Compound  Symmetry  Case  Method  Remark  Result
ZnFeAlO4  Imma  (001) slab, a half-occupied layer of Al2O4 termination above Zn  r2SCAN+U  -  outward shift δz of outer Al atoms with respect to mid-slab -0.71 Å
Tl2Ca2USe6  C2/m  -  r2SCAN+rVV10  -  energy above the ground-state hull 76 meV/atom; crystal binding energy relative to isolated atoms 4.21 eV atom⁻¹; ρ 5.95 g/cm3; ΔE_f with SOC -1.351 eV atom⁻¹
MnAsS4  C2/m  -  hybrid DFT (HSE06)  -  average DOS within approximately ±0.2 eV of the Fermi level 0.138 states/eV per atom; electron spin polarization in an energy window around E_F -20.71 %; largest local spin magnetic moment μ_spin 3.172 μB
Sc6Ir2In  Immm  -  DFT (r2SCAN)  -  L* 76; colour parameter a* 1; CIE 1976 b* coordinate 4; CIELAB chroma 4
niobium gallium carbide MAX phase  P6_3/mmc  Ga 2p core level, reference: gallium, in space group 64  DFT (r2SCAN)  -  Fermi-referenced E_B 1116.14 eV; core-level ΔE_b -0.26 eV; initial-state component of the XPS chemical shift -0.36 eV; final-state contribution to the CLS 0.10 eV
Ba2TiAs3  Cmcm  -  r2SCAN+rVV10  -  Ti quadrupolar coupling magnitude 15.7 MHz; highest pure quadrupole resonance frequency of titanium 3.36 MHz
glassy In–O (40 at.% In and 60 at.% O)  -  indium-site vacancy  hybrid DFT (HSE06)  this method missed its lab check; a learned potential made the glass; only 3 of 6 sites gave a value  SD of vertical charge transition level from E_VBM across defect sites (q: -3 → -2) 0.03 eV
Sr3Ga3Ge2  Cmcm  -  DFT (r2SCAN)  -  R(450 nm) 48 %; R(550 nm) 47 %; R(633 nm) 48 %; R(650 nm) 47 %